Simulation summary

C8H8N2S [P-1] by r²SCAN+rVV10 -> elastic constant (C44) 4.5 GPa, elastic constant (C55) 9.9 GPa, elastic constant (C66) 10.3 GPa, elastic constant (C14) 0.4 GPa, elastic constant (C15) 1.1 GPa, elastic constant (C16) -8.5 GPa